DFT results

monoclinic Cu2HgSnTeS3 (Cm, #8) by r2SCAN+rVV10 → volume 23 Å³/atom
rhombohedral ZnGaPS (R3m, #160) by optB86b-vdW → density 4.07 g/cm³, energy above competing phases 22 meV/atom